We ran r²SCAN+rVV10 on intermetallic K3SrAg (#63) and found that its net moment is 0.00 μB per formula unit.